When trigonal CsGeAsCl6 [P312] is calculated with r2SCAN+rVV10, the conduction-band effective mass is 1.30 m₀.

When orthorhombic terbium gallium oxide (Tb3GaO6) [Cmc21] is calculated with r2SCAN, the conduction-band effective mass is 0.47 m₀.

We ran r2SCAN+rVV10 on rhombohedral cesium rubidium potassium bromide (CsRb3K4Br8) [R-3m] and found that its conduction-band effective mass is 0.39 m₀.

We ran r2SCAN+D3(BJ) on orthorhombic C16H8S3 [P212121] (remark: doubtful) and found that its conduction-band effective mass is 3.95 m₀.

When RbIBr2 [P63/mmc] is calculated with LDA, the conduction-band effective mass is 0.91 m₀.

When monoclinic tin tantalum fluoride (SnTaF7) [P21/m] is calculated with r2SCAN, the conduction-band effective mass is 7.80 m₀.

When trigonal copper iron aluminum oxide (Cu2FeAlO4) [P-3m1] is calculated with r2SCAN+U, the conduction-band effective mass is 2.80 m₀.

When cubic cesium calcium cadmium bromide (Cs4CaCd3Br12) [Im-3m] is calculated with r2SCAN+rVV10, the conduction-band effective mass is 0.29 m₀.